Calculated properties

Q: What does r2SCAN+U+rVV10 give for murdochite-type MnNi6O8 (Fm-3m, #225) (remark: the magnetic order is undecided)?
A: The total magnetic moment per formula unit is 3.0 μB.

Q: What does r2SCAN give for Cr3Co2O12 (Pbcn, #60)?
A: The total spin moment is 0.00 μB per formula unit.

Task: estimate the PBE result for rhodarsenide (Rh2As).
Answer: net magnetic moment 0.00 μB per formula unit

Task: estimate the r2SCAN+rVV10 result for RhPdZnIn (F-43m).
Answer: net magnetic moment 0.00 μB/formula unit

Q: What does r2SCAN give for In3Ho5 (I422, #97) (remark: 4f moments left out)?
A: The magnetic moment per formula unit is 0.89 μB.

Q: What does r2SCAN+rVV10 give for KTa14Si14N35 (P-6) (remark: the magnetic order is undecided)?
A: The net magnetic moment is 3.52 μB per formula unit.

Task: estimate the HSE06 result for ReU3O12 (Im-3m, #229) (remark: another spin order may be lower).
Answer: net moment per formula unit 1.00 μB

Q: What does r2SCAN give for WHfSi (Pnma, #62)?
A: The total magnetic moment per formula unit is 0.00 μB.

Task: estimate the BLYP result for Co3Mn3S8 (R-3m, #166).
Answer: total magnetic moment per formula unit 5.98 μB

Q: What does r2SCAN give for Zn6Sr5NaO12 (Pm, #6) (remark: the magnetic order is undecided)?
A: The magnetic moment per formula unit is 0.92 μB.

Q: What does r2SCAN+SOC give for AlMn5 (P4/mmm, #123) (remark: doubtful: the run may have ended in a false, metastable or unconverged electronic or spin state; other calculations of this phase find no net moment)?
A: The magnetic moment per formula unit is 17.07 μB.

Task: estimate the r2SCAN+U result for Cr2TiO4 (Fd-3m).
Answer: net moment per formula unit 8.00 μB